r²SCAN run on orthorhombic La2Rh5B4 (Fmmm) finished: elastic constant (C44) = 75.5 GPa, elastic constant (C55) = 95.2 GPa, elastic constant (C66) = 80.4 GPa
r²SCAN run on cubic Ba3CaTi4O12 (Im-3m) finished: energy of formation = -3.39 eV/atom
r2SCAN+rVV10 run on monoclinic Na3TmI6 (C2) finished: electron mass (at 14° from the normal to the bc plane) = 1.1 m_e, electron mass (across that direction) = 1.4 m_e
r²SCAN run on tetragonal DyCuSb2 (P4/nmm) finished: field gradient Vzz (Cu) = 0.09 ×10²¹ V/m², field gradient's asymmetry (Cu) = 0.00, quadrupole coupling size (Cu) = 0.458 MHz, highest NQR line (Cu) = 0.229 MHz
r²SCAN run on tetragonal Y2MgPt4Zn3 (P-4m2) finished: states at the Fermi level per eV per atom of its element (Y 4d) = 0.71, states at the Fermi level per eV per atom of its element (Pt 5d) = 0.20, states at the Fermi level per eV per atom of its element (Zn 3d) = 0.012
PBEsol run on rhombohedral BaAuH3 (R3m) finished: hole mass (harmonic mean over directions) = 1.249 m_e, shear modulus (Hill average) = 14.51 GPa, Young's modulus (Hill average) = 37.58 GPa, elastic constant C11 = 66.63 GPa, elastic constant C12 = 27.75 GPa
r²SCAN run on Cu2B2SeS3 (C2) finished: mean phonon frequency (Cu) = 137 cm-1, mean phonon frequency (B) = 551 cm-1, mean phonon frequency (Se) = 196 cm-1, mean phonon frequency (S) = 325 cm-1
r²SCAN run on Ca7Pd3 (P63mc) finished: unscreened plasma energy of free electrons = 2.45 eV, least unscreened plasma energy over polarisations = 2.09 eV, lowest plasmon = 5.38 eV, plasmonic quality −ε1/ε2 at 633 nm = 1.2, sunlight absorbed by an opaque piece = 35 %, daylight through a 10 nm film = 52 %